## Sr2MgBiSb [Cmc21, No. 36], La replacing Sr, site 4a: 0 0.03 0
r2SCAN+rVV10 with HSE06 band edges results
trap level Et − Ev (+/0): 1.16 eV
trap depth Ec − Et (+/0): 0.02 eV

## Ruddlesden–Popper Sr3Ti2O7 [I4/mmm, No. 139], interstitial O
hybrid DFT (HSE06) results
trap level Et − Ev (+/0): 0.76 eV
trap depth Ec − Et (+/0): 2.70 eV
trap level Et − Ev (0/2-): 2.40 eV
trap depth Ec − Et (0/2-): 1.06 eV

## diamond (C), substitutional O impurity adjacent to a substitutional Sn impurity
hybrid DFT (HSE06) results
trap level Et − Ev (-/2-): 4.35 eV
trap depth Ec − Et (-/2-): 0.95 eV

## Cd2SeS [P3m1], Se on Cd's site, site 1b at 1/3 2/3 0.48
DD-RSH-CAM results
remark: further charges may be stable
trap level Et − Ev (2+/+): 0.54 eV
trap depth Ec − Et (2+/+): 1.72 eV
trap level Et − Ev (+/0): 0.92 eV
trap depth Ec − Et (+/0): 1.34 eV
trap level Et − Ev (0/2-): 1.96 eV
trap depth Ec − Et (0/2-): 0.30 eV

## ScInS3 [Cmc21, No. 36], S antisite on the In site
r2SCAN+rVV10 with HSE06 band edges results
trap level Et − Ev (0/-): 1.13 eV
trap depth Ec − Et (0/-): 1.54 eV

## YGaS3 [Ama2, No. 40], Pm replacing Y
hybrid DFT (HSE06) results
remark: 4f levels left out
trap level Et − Ev (2+/0): 0.07 eV
trap depth Ec − Et (2+/0): 2.77 eV

## beta-Zn2P2O7, H in an interstitial position
hybrid DFT (HSE06) results
trap level Et − Ev (+/-): 4.06 eV
trap depth Ec − Et (+/-): 1.87 eV

## Sr2GeO4 [Fddd], Sr vacancy
r2SCAN with HSE06 band edges results
trap level Et − Ev (-/2-): 2.27 eV
trap depth Ec − Et (-/2-): 2.96 eV

## NaPbB5O9 [P21/c, No. 14], Bi replacing Pb
DD-RSH-CAM results
trap level Et − Ev (+/0): 5.03 eV
trap depth Ec − Et (+/0): 2.81 eV
trap level Et − Ev (0/-): 5.98 eV
trap depth Ec − Et (0/-): 1.87 eV

## HfTiO4 [P-1, No. 2], H in an interstitial position
DD-RSH-CAM results
remark: further charges may be stable
trap level Et − Ev (+/0): 3.95 eV

## ThNF [R-3m, No. 166], interstitial Th
DD-RSH-CAM results
remark: further charges may be stable
trap level Et − Ev (+/0): 2.89 eV
trap depth Ec − Et (+/0): 1.04 eV

## α-GaN, In replacing Ga adjacent to interstitial N
hybrid DFT (HSE06) results
trap level Et − Ev (2+/+): 0.42 eV
trap depth Ec − Et (2+/+): 2.78 eV
trap level Et − Ev (+/0): 1.97 eV
trap depth Ec − Et (+/0): 1.23 eV

## β-Si3N4 [P63/m], Ti on Si's site next to interstitial H
hybrid DFT (HSE06) results
remark: some electrons of Ti_Si–H_i(-3) may be the host's own
trap level Et − Ev (2-/3-): 5.65 eV
trap depth Ec − Et (2-/3-): 0.13 eV

## Ca3Cu2Zn2As4 [P-3m1, No. 164], Mg replacing Cu
r2SCAN with HSE06 band edges results
trap level Et − Ev (+/0): 0.66 eV
trap depth Ec − Et (+/0): 0.01 eV

## Al4GeO8 [C2/m], Ga on Ge's site
hybrid DFT (HSE06) results
remark: further charges may be stable
trap level Et − Ev (0/-): 0.97 eV
trap depth Ec − Et (0/-): 4.98 eV

## LaZn3As3 [Pnma, No. 62], Zn vacancy, 4c lattice site at (0.43, 0.25, 0.96) in reduced coordinates
hybrid DFT (HSE06) results
trap level Et − Ev (0/-): 0.00 eV
trap depth Ec − Et (0/-): 0.44 eV
trap level Et − Ev (-/2-): 0.03 eV
trap depth Ec − Et (-/2-): 0.42 eV

## CaLaAgTe3 [P21/m, No. 11], Y replacing Ca
DD-RSH-CAM results
trap level Et − Ev (+/0): 1.35 eV
trap depth Ec − Et (+/0): 0.03 eV

## ZnSnO3 glass, O vacancy, site-averaged
DFT (r2SCAN) results
remark: the same calculation in HSE06 failed its lab check; a learned potential made the glass; only 1 of 6 sites gave a value
trap level Et − Ev (-/2-): 1.91 eV

## AuInS [P21/c, No. 14], Au vacancy
r2SCAN with HSE06 band edges results
trap level Et − Ev (+/-): 0.57 eV
trap depth Ec − Et (+/-): 0.81 eV

## AgZnPS4 [Pna21, No. 33], Zn vacancy
r2SCAN with HSE06 band edges results
remark: further charges may be stable
trap level Et − Ev (0/-): 1.07 eV
trap depth Ec − Et (0/-): 2.33 eV
trap level Et − Ev (-/2-): 1.11 eV
trap depth Ec − Et (-/2-): 2.29 eV

## Na3AsS3 [P213], S vacancy
r2SCAN with HSE06 band edges results
trap level Et − Ev (2+/+): 0.45 eV
trap depth Ec − Et (2+/+): 2.98 eV
trap level Et − Ev (+/0): 1.76 eV
trap depth Ec − Et (+/0): 1.67 eV

## HgCd2Se3 [Cc, No. 9], La replacing Hg
r2SCAN+rVV10 with HSE06 band edges results
trap level Et − Ev (+/0): 0.93 eV
trap depth Ec − Et (+/0): 0.01 eV

## Mg2B24C [P-4n2, No. 118], B vacancy, 8i site at (0.08, 0.33, 0.6)
r2SCAN with HSE06 band edges results
trap level Et − Ev (-/2-): 1.94 eV
trap depth Ec − Et (-/2-): 1.45 eV
trap level Et − Ev (2-/3-): 3.30 eV
trap depth Ec − Et (2-/3-): 0.09 eV

## AgCu2PS4 [I-42m], Ag vacancy
r2SCAN with HSE06 band edges results
trap level Et − Ev (0/-): 0.10 eV
trap depth Ec − Et (0/-): 2.43 eV

## wurtz-stannite Ag2CdSiS4, N replacing S, site 2a: 0 0.39 0.87
DD-RSH-CAM results
trap level Et − Ev (+/0): 0.43 eV
trap depth Ec − Et (+/0): 2.31 eV
trap level Et − Ev (0/-): 0.92 eV
trap depth Ec − Et (0/-): 1.82 eV

## MgZnSe2 [R3m, No. 160], Zn antisite on the Se site, site 3a: 0 0 0.13
r2SCAN+rVV10 with HSE06 band edges results
trap level Et − Ev (2+/+): 1.34 eV
trap depth Ec − Et (2+/+): 1.43 eV
trap level Et − Ev (+/0): 1.75 eV
trap depth Ec − Et (+/0): 1.02 eV
trap level Et − Ev (0/-): 2.42 eV
trap depth Ec − Et (0/-): 0.35 eV

## collinsite (Ca2Mg(PO4)2·2H2O), interstitial O
hybrid DFT (HSE06) results
trap level Et − Ev (+/0): 0.79 eV
trap depth Ec − Et (+/0): 6.69 eV
trap level Et − Ev (0/2-): 3.56 eV
trap depth Ec − Et (0/2-): 3.92 eV

## SrBi6O4(PO4)4 [P-1, No. 2], Sn replacing Bi, 2i site at (0.19, 0.7, 0.67)
hybrid DFT (HSE06) results
trap level Et − Ev (+/-): 2.37 eV
trap depth Ec − Et (+/-): 2.56 eV

## Ag2ZnSiTe4 [I-4], N on Te's site
r2SCAN+rVV10 with HSE06 band edges results
trap level Et − Ev (0/-): 0.04 eV
trap depth Ec − Et (0/-): 1.51 eV

## rutile TiO2 [P42/mnm], Si on O's site
r2SCAN with HSE06 band edges results
remark: further charges may be stable
trap level Et − Ev (4+/3+): 3.23 eV
trap depth Ec − Et (4+/3+): 0.16 eV

## C12H10Cl2CsN2O4 [P-1, No. 2], H vacancy, 2i site at (0.12, 0.62, 0.37)
r2SCAN+rVV10 with HSE06 band edges results
trap level Et − Ev (+/0): 0.41 eV
trap depth Ec − Et (+/0): 0.36 eV

## PtGeSe [Pca21, No. 29], F replacing Se
hybrid DFT (HSE06) results
remark: further charges may be stable
trap level Et − Ev (+/0): 0.85 eV
trap depth Ec − Et (+/0): 0.00 eV